Calculated properties

Within optB86b-vdW, PbSbF9 (R-3) is found to have a volume of the conventional unit cell (hexagonal axes) of 924.7 Å³, a number of formula units Z of 6 and a volume per atom of 14.01 Å³.
Within DFT (LDA), Na2CdGe2S6 (Cc) is found to have a volume of the conventional unit cell (Z = 4) of 995.7 Å³.
Within PET-OMAD-S (machine-learned potential), BeCu2SiS4 (Ama2) is found to have a volume of the conventional unit cell of 522.7 Å³ and a number of formula units Z of 4.
CsRbLi4As2 (Pmm2) was studied in PET-MAD-S 1.6+D3(BJ) (machine-learned potential), where its volume of the conventional unit cell equals 201.6 Å³ and its number of atoms in the cell equals 8.
ordered In0.25Ga0.5Al0.25P (Cm) was studied in SevenNet-0 (machine-learned potential), where its volume of the conventional unit cell (16 atoms) equals 354.3 Å³ and its volume per atom equals 22.15 Å³.
Rb2SeF4Br2 (I4/mmm) was studied in vdW-DF3-opt2, where its volume of the conventional unit cell (18 atoms) equals 457.2 Å³.
Within DFT-r2SCAN, Al4P2AsSb (R3m) is found to have a volume of the conventional unit cell (hexagonal axes, 24 atoms) of 555.8 Å³.
Within DFT-PBEsol, Ti3Fe2Pt (P4/mmm) is found to have a volume of the conventional unit cell of 79.83 Å³ and a number of formula units Z of 1.
TlIO3 (R3m) was studied in PET-OMat-S (machine-learned potential), where its volume of the conventional unit cell (hexagonal axes, 15 atoms) equals 296.4 Å³.
Within DFT-r2SCAN, Li12TaBi3O16 (R3m) is found to have a volume of the conventional unit cell (hexagonal axes) of 958.8 Å³, a number of atoms in the cell of 96 and a volume per atom of 9.987 Å³.
Within r2SCAN+rVV10, GaThTe (P4/nmm) is found to have a volume of the conventional unit cell of 163.4 Å³ and a number of formula units Z of 2.
ZrTi5Ga2C2 (Amm2) was studied in DFT-PBEsol, where its volume of the conventional unit cell (20 atoms) equals 286.5 Å³.
Within DFT-r2SCAN, YSn3 (Cmcm) is found to have a volume of the conventional unit cell of 428.3 Å³ and a number of formula units Z of 4.
Within DFT-r2SCAN, BaGe(SO4)2 (R-3m) is found to have a volume of the conventional unit cell (hexagonal axes, Z = 3) of 466.6 Å³.
Within DFT-PBEsol, TiNbNO3 (P21) is found to have a volume of the conventional unit cell of 121.4 Å³, a number of atoms in the cell of 12 and a volume per atom of 10.11 Å³.
Within MACE-MPA-0 (machine-learned potential), Sr2GeO4 (I4/mmm) is found to have a volume of the conventional unit cell of 188.3 Å³, a number of atoms in the cell of 14 and a volume per atom of 13.45 Å³.
Within DFT-r2SCAN, SrMg2P2 (P-3m1) is found to have a volume of the conventional unit cell of 116.1 Å³ and a number of atoms in the cell of 5.
Within DFT-r2SCAN, Ti2NbGa (Cmcm) is found to have a volume of the conventional unit cell of 261.9 Å³ and a number of formula units Z of 4.
Within DFT-HSE06, Rb6TaNbSe8 (F-43m) is found to have a volume of the conventional unit cell of 4739 Å³ and a number of formula units Z of 4.
LiAgCl2 (R-3m) was studied in DFT-PBEsol, where its volume of the conventional unit cell (hexagonal axes, Z = 3) equals 221.4 Å³ and its volume per atom equals 18.45 Å³.
Within DFT-PBE, Mg2Zn3O5 (R3m) is found to have a volume of the conventional unit cell (hexagonal axes) of 371.4 Å³ and a number of formula units Z of 3.
Ba2CuS3 (Immm) was studied in DFT-PBEsol, where its volume of the conventional unit cell equals 309.0 Å³, its number of formula units Z equals 2 and its volume per atom equals 25.75 Å³.
CaTiN2 (I41/amd) was studied in HSE12s, where its volume of the conventional unit cell (Z = 4) equals 184.2 Å³.
Within DFT-PBE, Fe2Co3Ni3 (P-4m2) is found to have a volume of the conventional unit cell (8 atoms) of 88.55 Å³.
TaNbVO6 (Cm) was studied in DFT-HSE06, where its volume of the conventional unit cell (Z = 2) equals 225.7 Å³.
AlGa3S6 (Cm) was studied in SevenNet-0 (machine-learned potential), where its volume of the conventional unit cell equals 507.9 Å³ and its number of formula units Z equals 2.
MgTiIrAl (F-43m) was studied in DFT-r2SCAN, where its volume of the conventional unit cell equals 240.0 Å³, its number of atoms in the cell equals 16 and its volume per atom equals 15.00 Å³.
Within DFT-r2SCAN, CaIn(BO3)2 (R-3) is found to have a volume of the conventional unit cell (hexagonal axes) of 346.8 Å³, a number of atoms in the cell of 30 and a volume per atom of 11.56 Å³.
Within PBE+D3(BJ), Sn3CuO4 (P4mm) is found to have a volume of the conventional unit cell of 131.0 Å³ and a number of atoms in the cell of 8.
Within r2SCAN+D3(BJ), Bi2Sb2S2Te3Se (Cm) is found to have a volume of the conventional unit cell of 599.1 Å³, a number of formula units Z of 2 and a volume per atom of 29.95 Å³.
Within DFT-r2SCAN, BaSrHfGeO6 (F-43m) is found to have a volume of the conventional unit cell of 507.3 Å³ and a number of atoms in the cell of 40.
antiperovskite Sc3InN (Pm-3m) was studied in DFT-PBEsol, where its volume of the conventional unit cell (Z = 1) equals 86.10 Å³.